Within SevenNet-l3i5 (machine-learned potential), Hf3N6NbTa2 in P3m1 is found to have a bulk modulus of 288 GPa.
Within r2SCAN + spin-orbit coupling, holes in Ba3SrTa2O9 in P63/mmc is found to have a Seebeck coefficient at 300 K (doping 1e+18 per cm³) of 647 μV/K, a Seebeck coefficient at 300 K (doping 1e+19 per cm³) of 449 μV/K, a Seebeck coefficient at 300 K (doping 1e+20 per cm³) of 253 μV/K and a Seebeck coefficient at 300 K (doping 1e+21 per cm³) of 77 μV/K.
La2Zn2Zr3 in R3m was studied in r²SCAN, where its states at the Fermi level per eV per atom of its element (La 5d) equals 0.66, its states at the Fermi level per eV per atom of its element (La 4f) equals 0.088, its states at the Fermi level per eV per atom of its element (Zr 4d) equals 0.76 and its states at the Fermi level per eV per atom of its element (Zn 3d) equals 0.012.
Within r²SCAN, Ba4SSe4Sr in Immm is found to have a volume of 34.9 Å³/atom.
VSbSe4 in C2/m was studied in r2SCAN+rVV10, where its electrons per atom (filled shells, V 3d) equals 3.6, its band centre from the valence band top (filled shells, V 3d) equals -1.77 eV, its electrons per atom (filled shells, Sb 5s) equals 1.6, its band centre from the valence band top (filled shells, Sb 5s) equals -9.77 eV, its electrons per atom (filled shells, Sb 5p) equals 2.6 and its electrons per atom (filled shells, Se 4p) equals 4.5.
Within r2SCAN+U, NaFePO4 in Pnma (at 600 K) is found to have a cubic forces at classical thermal displacements percent of harmonic of 20, a four phonon percent of heat carrying phonons scattering of 18 and a tunnelling percent of conductivity of 33.
Within PET-OMat-S (machine-learned potential), ordered NiGe1.5Si0.5 in Aem2 is found to have a volume of 14.7 Å³/atom.
Within MVS, RhCo3 in P-6m2 is found to have a density of states within about 0.2 eV of the Fermi level of 0.794 states/eV per atom, a mean Fermi velocity of 3.838 10⁵ m/s, a spin polarisation near the Fermi level of -63.21 % and a largest spin moment on one atom of 1.957 μB.